DFT results

Compound, Symmetry, Theory, Result
18H-SiC, P3m1, PET-OMAD-S+D3(BJ) (machine-learned potential), unit-cell volume 366.0 Å³; number of formula units Z 18
Ga3BP3Sb, Amm2, r2SCAN+D3(BJ), unit-cell volume 311.5 Å³; number of formula units Z 2
WMoBr6, P-62m, r2SCAN+U+rVV10, unit-cell volume 476.2 Å³; number of formula units Z 2
Ba6MgPbO2, Fm-3m, PBEsol, unit-cell volume 1294 Å³; number of atoms in the cell 40
Hf4C3N, R-3m, PET-OMat-S (machine-learned potential), unit-cell volume (hexagonal axes) 296.1 Å³; number of atoms in the cell 24
L12 PaIr3, -, r2SCAN, unit-cell volume (4 atoms) 67.08 Å³; volume per atom 16.77 Å³
NaCl-type YSe, -, LDA, unit-cell volume (8 atoms) 178.8 Å³
SrIr2B2, Fddd, HSE06, unit-cell volume 605.7 Å³; number of atoms in the cell 40